Calculated properties

hexagonal Cs₃Al₂F₉ (space group P6₃/mmc)
functional: r2SCAN
specific heat at constant volume at 298 K: 0.467 J/g·K

tetragonal SrCa₄Te₅ (space group I4/mmm)
functional: r²SCAN+rVV10
specific heat at constant volume at 298 K: 0.273 J/g·K

tetragonal MgMn₂F₆ (space group P4₂/mnm)
functional: r²SCAN+U
specific heat at constant volume at 298 K: 0.773 J/g·K

tetragonal Zn₄O₃S (space group I-42m)
functional: r2SCAN
specific heat at constant volume at 298 K: 0.486 J/g·K

trigonal MgGeTeO₆ (space group P-31c)
functional: r2SCAN
specific heat at constant volume at 298 K: 0.489 J/g·K

tetragonal BaGaAlSe₄ (space group P4/nbm)
functional: r²SCAN+rVV10
specific heat at constant volume at 298 K: 0.297 J/g·K

tetragonal SrMn₂As₂ (space group I4/mmm)
functional: r2SCAN
specific heat at constant volume at 298 K: 0.342 J/g·K

cubic ZnBe₃Se₄ (space group P-43m)
functional: r2SCAN
specific heat at constant volume at 298 K: 0.411 J/g·K

monoclinic Ba₃CrZr₂O₉ (space group C2/m)
functional: r²SCAN+U
specific heat at constant volume at 298 K: 0.389 J/g·K

LaAu2(SO4)4 (space group C2/m)
functional: r2SCAN
specific heat at constant volume at 298 K: 0.407 J/g·K

trigonal Sc₂S₃ (space group P-3m1)
functional: r²SCAN+rVV10
specific heat at constant volume at 298 K: 0.598 J/g·K

tetragonal Ba₄SnTe₅ (space group I4)
functional: r²SCAN+rVV10
specific heat at constant volume at 298 K: 0.188 J/g·K